DFT results

Task: estimate the r2SCAN result for liberite (BeLi2O4Si).
Answer: 1D u_rms(Li) at 0 K 0.078 Å, 1D u_rms(Be) at 0 K 0.058 Å, 1D u_rms(Si) at 0 K 0.040 Å and 1D u_rms(O) at 0 K 0.052 Å

Q: What does r2SCAN give for Ce3AgGeS7 (P63) (at 300 K)?
A: The phonon thermal conductivity (κ_ph) is 1.8 W/mK, the monoisotopic lattice thermal conductivity is 1.9 W/mK, the lattice thermal conductivity of a polycrystal with 100 nm grains is 1.4 W/mK, the lattice thermal diffusivity is 1.1 mm²/s, the volumetric specific heat at constant volume is 1.68 MJ/(m³ K) and the anharmonic phonon line width in % of frequency (heat-capacity-weighted average) is 2.1.

Q: What does r2SCAN give for K2MgO6Pd2 (#12)?
A: The magnitude of the Mg quadrupole coupling constant is 6.05 MHz and the highest nuclear quadrupole resonance frequency of magnesium is 1.81 MHz.

Task: estimate the r2SCAN+SOC result for mobile electrons in CsS2Tm (#166).
Answer: thermoelectric power at 300 K and a carrier density of 1e+18 cm⁻³ -509 μV K⁻¹, thermoelectric power at 300 K and a carrier density of 1e+19 cm⁻³ -313 μV K⁻¹, thermoelectric power at 300 K and a carrier density of 1e+20 cm⁻³ -135 μV K⁻¹ and thermoelectric power at 300 K and a carrier density of 1e+21 cm⁻³ -35 μV K⁻¹

Q: What does vdW-DF-cx give for Ba2Ag4Sn3Pb (P-4m2)?
A: The DOS near E_F (about ±0.2 eV) is 0.513 states/eV per atom.

Task: estimate the r2SCAN+rVV10 with HSE06 band edges result for trigonal CaO2H2(0001) on top of tetragonal HgI2(001).
Answer: VBM of CaO2H2 relative to HgI2 0.159 eV and CBM of CaO2H2 relative to HgI2 4.53 eV

Q: What does PBEsol give for ScSiY (#129)?
A: The V/N is 22.1 Å³ per atom.

Task: estimate the HSE06 result for fluorine substituting for tellurium in AlCu2InTe4 (#121) (remark: further charges may be stable).
Answer: (+1/-1) thermodynamic transition level above the valence band edge 0.58 eV and (+1/-1) thermodynamic transition level below the conduction band edge 0.61 eV

Task: estimate the r2SCAN+SOC result for electrons in LaBiO3 (Pnma).
Answer: maximum power factor divided by relaxation time at 300 K 17 ×10¹⁰ W/(m K² s), maximum power factor divided by relaxation time at 600 K 31 ×10¹⁰ W/(m K² s) and maximum power factor divided by relaxation time at 900 K 35 ×10¹⁰ W/(m K² s)

Q: What does r2SCAN give for the (010) surface plane of Al5N3O3 (#25) (top layer AlN, then O, from the bulk band edges)?
A: The E_vac − E_CBM is 1.53 eV.

Task: estimate the r2SCAN result for the (010) surface plane of monoclinic FeGe (top layer FeGe, then FeGe).
Answer: mean tensile surface stress (τ_11 + τ_22)/2 2.3 N/m

Q: What does r2SCAN give for GaH4K (#62)?
A: The effective mass of electrons is 1.20 m₀.

Task: estimate the r2SCAN+rVV10 result for C6H16Cl2N2 (P21/c).
Answer: E_hull 62 meV/atom, cohesive energy E_c 4.05 eV per atom and mass per unit volume 1.31 g cm⁻³

Q: What does r2SCAN+rVV10 give for C16H20N8O8Zn (P-1)?
A: The modulus of elasticity in shear is 8.1 GPa, the Young's modulus is 21.3 GPa, the lateral contraction ratio ν is 0.32, the mass per unit volume is 1.75 g cm⁻³, the K is 15.7 GPa and the A_U is 7.4.

Q: What does r2SCAN+D3(BJ) give for BeCd3Se2Te2 (#25)?
A: The V/N is 28.1 Å³ per atom.

Task: estimate the r2SCAN result for ClCrO3Rb (#14).
Answer: electron mass parallel to the b-axis 5.4 m₀, m_e* at 15° from [101] 17 m₀ and m_e* at 15° from [10−1] 25 m₀

Task: estimate the Meep, on r2SCAN+rVV10 result for Li3Mg2Sn3 (C2/m).
Answer: ER of the wire-grid polarizer (WGP) at 193 nm 2.8 dB and WGP transmittance at 193 nm 27 %

Q: What does PET-OMat-S (machine-learned potential) give for Hf3IrRu2 (#123)?
A: The lowest zone-center optical phonon frequency (negative if imaginary) is 67.60 1/cm.

Task: estimate the rVV10 result for PtSe8Zr3 (#164) (under 6 GPa).
Answer: lowest zone-center optical phonon frequency (negative if imaginary) 29.30 1/cm

Task: estimate the vdW-DF-cx result for FHO (#19) (remark: doubtful: it relaxed to a cell whose proportions differ from the given one's by over 8%).
Answer: lowest zone-center optical phonon frequency (negative if imaginary) 46.89 1/cm

Task: estimate the r2SCAN+rVV10 result for CCoTm (#131).
Answer: mass per unit volume 9.22 g cm⁻³, E_hull (compound itself excluded from the hull) -34 meV/atom and Fermi-level density of states 0.29 per eV per atom

Task: estimate the r2SCAN result for AgGa4Pt3Sr2 (#115).
Answer: interband ε_2 at 3 eV 5.8 and interband ε_2 at 5 eV 4.7

Q: What does PBEsol give for AlAs4In4Sb (#160) (sheared by +0.75% between the [1-100] and [11-20] axes)?
A: The E(ε) − E(0) is 0.137 meV/atom and the shear stress τ is 0.215 GPa.

Q: What does MS0 give for Al2As5GaIn3P (#8)?
A: The E_form is -0.40 eV per atom.